DFT results

When MoVAl6 (P4/mmm, No. 123) is calculated with HSE06 hybrid DFT, the volume of the unit cell (8 atoms) is 116.7 Å³.

We ran DFT (PBEsol) on In3GaPSb3 (Amm2, No. 38) and found that its unit cell volume is 492.0 Å³ and its number of formula units Z is 2.

When Rb2Al2H3 (C2/m, No. 12) is calculated with r2SCAN meta-GGA, the cell volume is 631.7 Å³ and the number of atoms in the cell is 28.

We ran DFT (PBEsol) on Ba2ZrPbO6 (P4/mmm) and found that its unit-cell volume (Z = 1) is 151.0 Å³.

When PdBe2 (Fddd, No. 70) is calculated with r2SCAN meta-GGA, the unit cell volume (Z = 8) is 247.0 Å³.

We ran r2SCAN meta-GGA on TaGeAs (C2/m, No. 12) and found that its volume of the conventional unit cell is 219.7 Å³, its number of formula units Z is 4 and its volume per atom is 18.31 Å³.

We ran r2SCAN meta-GGA on WCu4 (C2/m, No. 12) and found that its volume of the unit cell is 127.1 Å³, its number of atoms in the cell is 10 and its volume per atom is 12.71 Å³.

We ran rev-vdW-DF2 on Sr2Rh3Sn (R-3m, No. 166) and found that its unit cell volume (hexagonal axes) is 369.2 Å³, its number of atoms in the cell is 18 and its volume per atom is 20.51 Å³.

When NiZn3 (I4/mmm, No. 139) is calculated with DFT-LDA, the unit cell volume is 95.70 Å³, the number of atoms in the cell is 8 and the volume per atom is 11.96 Å³.

When MnFe2 (I4/mmm, No. 139) is calculated with r2SCAN meta-GGA, the conventional cell volume (6 atoms) is 73.50 Å³.

We ran r2SCAN+SOC on TiAu2Zn2 (Cmcm, No. 63) and found that its conventional cell volume (Z = 4) is 315.4 Å³.

We ran r2SCAN meta-GGA on LiF (lithium fluoride) (P6_3mc, No. 186) and found that its unit cell volume (8 atoms) is 78.88 Å³.